DFT results

According to DFT (LDA), HfTa (space group Pm-3m, #221) (biaxially strained by -1.5% in the (001) plane) has a D(E) averaged from about 0.2 eV below to about 0.2 eV above E_F of 1.713 states/eV per atom, an average Fermi velocity of 4.618 10⁵ m/s and a mean in-plane normal stress in the tension-positive convention of -1.683 GPa.
At the DFT-PBEsol level, the LaRh2P2(1 0 0) surface (space group P4/nmm, #129) (6.2 Å thin film) shows a D(E) averaged from about 0.2 eV below to about 0.2 eV above E_F of 0.575 states/eV per atom.
According to optB88-vdW, a (100) film of Sr2IrO3 (about 7 Å thick (on the ordered crystal's own axes), with Rh for the outermost Ir) has a D(E) averaged from about 0.2 eV below to about 0.2 eV above E_F of 0.323 states/eV per atom and a maximum spin magnetic moment on a single atom of 0.002 μB.
At the DFT (r2SCAN) level, Mn2Pd4InP (space group R-3m) shows a D(E) averaged from about 0.2 eV below to about 0.2 eV above E_F of 0.391 states/eV per atom, a spin polarisation in the vicinity of the Fermi level of -8.84 % and a maximum spin magnetic moment on a single atom of 4.230 μB.
According to DFT-PBEsol, Heusler MnFe2Si (biaxially strained by +1% in the (001) plane) has a D(E) averaged from about 0.2 eV below to about 0.2 eV above E_F of 0.941 states/eV per atom, an average Fermi velocity of 1.361 10⁵ m/s, a spin polarisation in the vicinity of the Fermi level of 97.43 %, a maximum spin magnetic moment on a single atom of 2.413 μB, a MAE per atom (> 0 for easy axis) of 0.000 meV per atom and a MCA energy density (+ easy axis, − easy plane) of 0.002 MJ/m³.
According to DFT-PBEsol, KNp2Te6 (space group Immm, #71) (remark: doubtful: the average over energy may be far from the value at the Fermi level itself, and can even change the other way) has a D(E) averaged from about 0.2 eV below to about 0.2 eV above E_F of 1.732 states/eV per atom.
According to hybrid DFT (HSE06), Zr2As (space group I4/mmm, #139) (in the unit cell of Ti2As) has a D(E) averaged from about 0.2 eV below to about 0.2 eV above E_F of 0.380 states/eV per atom.
At the DFT (r2SCAN) level, Pd2AuZn3 (space group P4/mmm, #123) (biaxially strained by +1% in the (001) plane) shows a D(E) averaged from about 0.2 eV below to about 0.2 eV above E_F of 0.303 states/eV per atom, a strain energy of 0.937 meV per atom and a mean in-plane normal stress in the tension-positive convention of 0.975 GPa.
According to r2SCAN-L, Ag2Cu3Al2 (space group C2/m, #12) (-2% [001] uniaxial strain) has a D(E) averaged from about 0.2 eV below to about 0.2 eV above E_F of 0.264 states/eV per atom.
According to DFT (r2SCAN), ordered Nb0.75Ta0.25 (space group Fm-3m, #225) has a D(E) averaged from about 0.2 eV below to about 0.2 eV above E_F of 1.421 states/eV per atom, an average Fermi velocity of 5.448 10⁵ m/s, an isotropically averaged Drude plasma energy of 8.948 eV and a ⟨ρλ⟩ (orientational average) of 4.150 10⁻¹⁶ Ω m².
According to r2SCAN+SOC, HgPbSn2Te4 (space group P2/m, #10) (remark: doubtful) has a D(E) averaged from about 0.2 eV below to about 0.2 eV above E_F of 0.314 states/eV per atom.
At the LAK level, Heusler ScNi2Sn (space group Fm-3m) shows a D(E) averaged from about 0.2 eV below to about 0.2 eV above E_F of 0.608 states/eV per atom and an average Fermi velocity of 3.815 10⁵ m/s.
According to hybrid DFT (HSE06), the Zr6MoRh(1 0 0) surface (space group I4/mmm, #139) (4.6 Å thin film) has a D(E) averaged from about 0.2 eV below to about 0.2 eV above E_F of 0.917 states/eV per atom.
According to BEEF-vdW, Ag4Au5Pd (space group P2/m, #10) has a D(E) averaged from about 0.2 eV below to about 0.2 eV above E_F of 0.302 states/eV per atom.
According to optPBE-vdW, LiSnP (space group P63mc, #186) (in the unit cell of LiZnP) has a D(E) averaged from about 0.2 eV below to about 0.2 eV above E_F of 0.262 states/eV per atom.
At the AM05 level, ScTiRuFe (space group F-43m, #216) shows a D(E) averaged from about 0.2 eV below to about 0.2 eV above E_F of 0.871 states/eV per atom, an average Fermi velocity of 3.692 10⁵ m/s, a spin polarisation in the vicinity of the Fermi level of -19.21 % and a maximum spin magnetic moment on a single atom of 0.207 μB.
At the DFT-PBEsol level, a slab cut parallel to the (10-10) plane of Zr2CoGa3 (slab thickness of about 9 Å, indexed in the ordered cell, Ga atoms nearest the surface replaced with Sn) shows a D(E) averaged from about 0.2 eV below to about 0.2 eV above E_F of 0.941 states/eV per atom.
According to SCAN, LaSi2Al2 (space group I4/mmm, #139) has a D(E) averaged from about 0.2 eV below to about 0.2 eV above E_F of 0.477 states/eV per atom.
According to DFT (LDA), SrCa2Si (space group P4/mmm) (remark: doubtful) has a D(E) averaged from about 0.2 eV below to about 0.2 eV above E_F of 0.813 states/eV per atom.
According to DFT (r2SCAN), PuSb (space group Fm-3m, #225) (biaxially strained by +1.5% in the (001) plane) has a D(E) averaged from about 0.2 eV below to about 0.2 eV above E_F of 1.337 states/eV per atom, an average Fermi velocity of 1.528 10⁵ m/s, a spin polarisation in the vicinity of the Fermi level of 98.01 %, a maximum spin magnetic moment on a single atom of 4.944 μB, a strain energy of -18.26 meV per atom and a mean in-plane normal stress in the tension-positive convention of 2.011 GPa. As measured, unstrained PuSb (NaCl type, Fm-3m) has an ordered moment of 0.75 μB (for Pu, ferromagnetic phase).
At the TM level, epsilon-TaN (space group P-62m, #189) (biaxially strained by -0.8% in the (0001) plane) shows a D(E) averaged from about 0.2 eV below to about 0.2 eV above E_F of 0.092 states/eV per atom, a strain energy of 3.346 meV per atom and a mean in-plane normal stress in the tension-positive convention of -5.679 GPa.
According to BLYP, the V2Mo13(1 1 0) surface (space group P-1, #2) (8.3 Å thin film) has a D(E) averaged from about 0.2 eV below to about 0.2 eV above E_F of 0.886 states/eV per atom.
According to DFT-PBEsol, PdPt3GeSi3 (space group R3, #146) (in the unit cell of PdNi3GeSi3) has a D(E) averaged from about 0.2 eV below to about 0.2 eV above E_F of 0.344 states/eV per atom.
At the DFT (LDA) level, Ta3C2 (space group P-3m1) shows a D(E) averaged from about 0.2 eV below to about 0.2 eV above E_F of 0.530 states/eV per atom.